First-principles data

crystal; symmetry; theory; result
Cu2Al2TeS3; #5; r²SCAN + spin-orbit coupling; "undoped Seebeck coefficient (best conducting, 900 K) -622 μV/K; undoped Seebeck coefficient (second, 900 K) -673 μV/K; undoped Seebeck coefficient (third, 900 K) -753 μV/K"
Au3P11; #8; r2SCAN; elastic constant (C46) -1.0 GPa